Computed values

When InScN2 (space group P-4m2, tetragonal) is calculated with PBE, the energy of formation is -0.7 eV per atom.
When In3GaN4 (space group P-4m2, tetragonal) is calculated with PBEsol (remark: without LO-TO splitting), the top optical phonon is 602 cm⁻¹.
We ran r²SCAN+U on NaUOsO6 (space group P21, monoclinic) and found that its largest atomic moment is 1.16 μB, its magnetisation is 0.00 T and its lead of parallel spins over the best other order is -85.4 meV per magnetic atom.
We ran LDA on NaLi7Se4 (space group P-43m, cubic) and found that its energy of formation is -1.3 eV per atom.
When a nanosheet of GeBi2Te4 (space group R-3m, rhombohedral) (1-layer) is calculated with rev-vdW-DF2, the cleavage energy is 0.3 J/m².
We ran r2SCAN on L21 Ni2MnAl and found that its net moment is 1.2 μB per atom.
When a nanosheet of PdTa2S3Se3 (space group Cm, monoclinic) (2-layer stack) is calculated with PBE+D3(BJ), the cleavage energy is 0.5 J/m².
We ran PBEsol on HfZrCN (space group P3m1, trigonal) (lattice fixed to that of HfNbCN) and found that its resistivity times mean free path, ρλ (in the basal plane) is 20.40 10⁻¹⁶ Ω m² and its resistivity times mean free path, ρλ (along c) is 7.682 10⁻¹⁶ Ω m².
We ran r²SCAN+rVV10 on Co3NbO6 (space group R3, rhombohedral) and found that its volume is 10 Å³ per atom.
When Rb2BaAu3Sb3 (space group P63/mcm, hexagonal) is calculated with r²SCAN+rVV10, the energy of formation is -0.6 eV per atom.
We ran r2SCAN on Zn3HfTaN5 (space group P21, monoclinic) and found that its net moment is 0.0 μB per atom.
We ran r²SCAN+rVV10 on DySiS3 (space group R-3) and found that its density is 4.06 g/cm³ and its energy above competing phases is 74 meV/atom.